Computed values

At the DFT (r2SCAN) level, Y4Ni2Ag (space group Cc) shows a volume of the conventional unit cell of 651.8 Å³, a number of formula units Z of 4 and a volume per atom of 23.28 Å³.

According to r2SCAN+rVV10, SrSn2O3 (space group Pcca, orthorhombic) has a volume of the conventional unit cell (24 atoms) of 540.2 Å³ and a volume per atom of 22.51 Å³.

At the DFT (r2SCAN) level, SrMn2As2 (space group I4/mmm, tetragonal) shows a volume of the conventional unit cell of 218.2 Å³ and a number of atoms in the cell of 10.

At the DFT (r2SCAN) level, Fe2ZrGe (space group Fm-3m, cubic) shows a volume of the conventional unit cell (Z = 4) of 226.4 Å³.

At the PET-OMAD-S (machine-learned potential) level, Al4ZrGeS10 (space group Amm2, orthorhombic) shows a volume of the conventional unit cell of 654.5 Å³, a number of atoms in the cell of 32 and a volume per atom of 20.45 Å³.

According to DFT (r2SCAN), LiAl5 (space group Cmmm) has a volume of the conventional unit cell of 192.2 Å³ and a number of formula units Z of 2.

According to DFT (r2SCAN), Mg2Ti4CN (space group P-3m1, trigonal) has a volume of the conventional unit cell of 120.3 Å³ and a number of formula units Z of 1.

According to DFT (r2SCAN), Mn3Co3Si2 (space group Pn-3m, cubic) has a volume of the conventional unit cell of 176.2 Å³ and a number of formula units Z of 2.

At the DFT (r2SCAN) level, Mn2Au3Si (space group P4/nmm) shows a volume of the conventional unit cell of 193.0 Å³ and a number of formula units Z of 2.

At the DFT (r2SCAN) level, SrAgPO4 (space group I-4) shows a volume of the conventional unit cell (14 atoms) of 246.9 Å³ and a volume per atom of 17.63 Å³.

According to r2SCAN+U, Co4O(PO4)2Cl (space group Cc, monoclinic) has a volume of the conventional unit cell (Z = 4) of 798.7 Å³.

At the r2SCAN+rVV10 level, PbLu2Te4 (space group P2/m) shows a volume of the conventional unit cell of 238.6 Å³, a number of atoms in the cell of 7 and a volume per atom of 34.08 Å³.

According to DFT (PBEsol), TiRu5Al4 (space group P4/mmm, tetragonal) has a volume of the conventional unit cell of 133.9 Å³ and a number of formula units Z of 1.

According to DFT (r2SCAN), RuZn16Sn15As24N8 (space group P1, triclinic) has a volume of the conventional unit cell of 1373 Å³ and a number of formula units Z of 1.

At the MS-B86bl level, rutile-type ruthenium oxide shows a volume of the conventional unit cell of 63.52 Å³ and a number of formula units Z of 2.

According to r2SCAN+U, Cu2FeVO4 (space group P-1, triclinic) has a volume of the conventional unit cell (Z = 2) of 181.6 Å³.

At the DFT (PBEsol) level, Pd6Se (space group P4/mmm) shows a volume of the conventional unit cell of 108.4 Å³, a number of formula units Z of 1 and a volume per atom of 15.48 Å³.

According to vdW-DF, NbS2H (space group R3m) has a volume of the conventional unit cell (hexagonal axes) of 195.9 Å³, a number of atoms in the cell of 12 and a volume per atom of 16.32 Å³.

According to GFN1-xTB (tight binding), zirconium trisulfide (ZrS3) (space group P2_1/m, monoclinic) (remark: doubtful: it relaxed to a cell whose proportions differ from the given one's by over 8%) has a volume of the conventional unit cell (Z = 2) of 151.8 Å³.

At the DFT (r2SCAN) level, BeCdSi2P4 (space group I-4, tetragonal) shows a volume of the conventional unit cell of 302.1 Å³ and a number of formula units Z of 2.

According to DFT-LDA, LiBiSe2 (space group P4mm) has a volume of the conventional unit cell (Z = 1) of 94.14 Å³.

At the DFT (r2SCAN) level, Ag5Zn (space group P-62m, hexagonal) shows a volume of the conventional unit cell of 100.5 Å³, a number of formula units Z of 1 and a volume per atom of 16.75 Å³.

According to SevenNet-0 (machine-learned potential), Sc3Se2S (space group Immm, orthorhombic) has a volume of the conventional unit cell (Z = 2) of 236.1 Å³ and a volume per atom of 19.68 Å³.

At the LAK level, CsSbS2 (space group P2_1/c, monoclinic) shows a volume of the conventional unit cell of 565.3 Å³, a number of atoms in the cell of 16 and a volume per atom of 35.33 Å³.